First-principles data

Crystal, Space group, System, Theory, Remark, Result
ScCo4Sb2, P42/mnm, -, r2SCAN, -, "sizes of spin moments (with spin-orbit coupling, Co) 1.65 μB; net spin moment (with spin-orbit coupling) 6.20 μB per formula unit"
monoclinic Y₂Hf₂N₃, C2/m, -, r2SCAN, -, plasma frequency 2.65 eV; rms Fermi velocity 3.70 ×10⁵ m/s; resistivity times mean free path 27.9 ×10⁻¹⁶ Ω m²; lowest plasma frequency 2.08 eV; highest plasma frequency 3.19 eV; resistivity times mean free path along best axis 19.8 ×10⁻¹⁶ Ω m²
NdAsO4, I41/a, start: r²SCAN, GW (G0W0@r²SCAN), 4f levels left out, calculated band gap 7.13 eV
kyanite (Al₂SiO₅), -, "vacant Al site, crystallographic site 2i, (x, y, z) = (0.04, 0.32, 0.3)", HSE06, -, zero phonon line (electron capture at charge -2) 4.94 eV; relaxation energy (electron capture at charge -2) 1.53 eV; mean phonon energy (electron capture at charge -2) 77 meV; lower bound on the Huang Rhys factor (electron capture at charge -2) 19.8; classical barrier to nonradiative capture (electron capture at charge -2) 1.90 eV; emission peak if radiative (electron capture at charge -2) 3.41 eV